Compound  Space group  Case  Functional  Remark  Result
orthorhombic cobalt phosphosulfide  No. 61  CB electrons  HSE06 + spin-orbit coupling  -  thermopower S with 1e+18 carriers/cm³ at 900 K -788 μV/K; thermopower S with 1e+19 carriers/cm³ at 900 K -589 μV/K; thermopower S with 1e+20 carriers/cm³ at 900 K -394 μV/K; thermopower S with 1e+21 carriers/cm³ at 900 K -214 μV/K
rhombohedral sodium hydrogen difluoride  No. 166  CB electrons  HSE06 + spin-orbit coupling  -  thermopower S with 1e+18 carriers/cm³ at 900 K -575 μV/K; thermopower S with 1e+19 carriers/cm³ at 900 K -378 μV/K; thermopower S with 1e+20 carriers/cm³ at 900 K -190 μV/K
monoclinic LiCaGaN<sub>2</sub>  No. 14  CB electrons  r²SCAN + spin-orbit coupling  -  thermopower S with 1e+18 carriers/cm³ at 900 K -558 μV/K; thermopower S with 1e+19 carriers/cm³ at 900 K -367 μV/K; thermopower S with 1e+20 carriers/cm³ at 900 K -217 μV/K; thermopower S with 1e+21 carriers/cm³ at 900 K -121 μV/K
BaCuAs  P63/mmc  holes  r²SCAN + spin-orbit coupling  The undoped crystal's own electrons and holes change the coefficient by 10 μV/K or more up to 10²⁰ per cm³ at 300 K, up to 10²⁰ at 600 K and up to 10²⁰ at 900 K, and the second set's often at heavier doping and lower temperature too. Those values, of which some even have their sign reversed, hang on the overlap, and on giving electrons and holes the same relaxation time. r2SCAN can close a real gap. HSE06 gives these bands a gap of 0.10 eV  thermopower S with 1e+19 carriers/cm³ at 900 K 10 μV/K; thermopower S with 1e+20 carriers/cm³ at 900 K 31 μV/K; thermopower S with 1e+21 carriers/cm³ at 900 K 69 μV/K